Calculated properties

α-Si3N4 [P31c]
functional: the Bethe-Salpeter equation (on r²SCAN's bands, from G0W0's gap)
theoretical energy of the lowest optically active exciton (with Eg from G0W0): 6.89 eV